At the PBEsol+DMFT level, ScZrV2Bi2 (I4mm) (on the lattice of ScZrV2Sb2) shows a Sommerfeld parameter γ of 9.384 mJ/(mol K²).

According to PBEsol+DMFT, V2LaSi2C (P4/mmm, no. 123) has a Sommerfeld parameter γ of 12.900 mJ/(mol K²).